r2SCAN with spin–orbit coupling run on AgCd2GaS4 (space group I-42m) finished: S_undoped(900 K) with DOS scattering = -764 μV K⁻¹
HSE06 with spin–orbit coupling run on rock-salt YN (space group Fm-3m) finished: S_undoped(600 K) with DOS scattering = -642 μV K⁻¹, S_undoped(900 K) with DOS scattering = -473 μV K⁻¹
HSE06 with spin–orbit coupling run on As4Ni2Pd2TiZr2 (space group Pm, No. 6) finished: S_undoped(300 K) with DOS scattering = 4 μV K⁻¹, S_undoped(600 K) with DOS scattering = 5 μV K⁻¹, S_undoped(900 K) with DOS scattering = 12 μV K⁻¹
r2SCAN with spin–orbit coupling run on barium magnesium antimonide (BaMg5Sb4) (space group P-3m1, No. 164) (remark: The undoped crystal's own electrons and holes change the coefficient by 10 μV/K or more up to 10¹⁸ per cm³ at 600 K and up to 10¹⁹ at 900 K, and the second set's often at heavier doping and lower temperature too. Those values, of which some even have their sign reversed, hang on the gap, and on giving electrons and holes the same relaxation time. r2SCAN usually makes a gap too narrow. HSE06 gives these bands a gap of 0.65 eV) finished: S_undoped(300 K) with DOS scattering = 594 μV K⁻¹, S_undoped(600 K) with DOS scattering = 179 μV K⁻¹
HSE06 with spin–orbit coupling run on silver zinc gallium telluride (AgZn2GaTe4) (space group I-42m, No. 121) finished: S_undoped(900 K) with DOS scattering = -826 μV K⁻¹